SevenNet-0 (machine-learned potential) run on fcc Pt finished: unit-cell volume (4 atoms) = 63.00 Å³
PBEsol run on In2VPO8 [Amm2] finished: unit-cell volume (Z = 2) = 309.0 Å³